DFT results

Q: What does r2SCAN with HSE06 band edges give for Ge<sub>As</sub> in LiAsSe<sub>2</sub> in Cc?
A: The E<sub>ZPL</sub> (electron capture, initial charge 0) is 0.88 eV, the reorganization energy for electron capture by the q = 0 defect is 0.24 eV, the mean phonon energy E<sub>ph</sub> for capture of an electron by the 0 charge state is 23 meV and the emission peak energy for radiative electron capture in charge state 0 is 0.65 eV.

Task: estimate the r2SCAN with HSE06 band edges result for interstitial N in BN in F-43m.
Answer: E<sub>ZPL</sub> (electron capture, initial charge 0) 1.98 eV, reorganization energy for electron capture by the q = 0 defect 0.65 eV, mean phonon energy E<sub>ph</sub> for capture of an electron by the 0 charge state 151 meV, lower bound on the HR factor for electron capture at charge 0 4.3, classical energy barrier to non-radiative electron capture by the defect in charge state 0 0.69 eV and emission peak energy for radiative electron capture in charge state 0 1.33 eV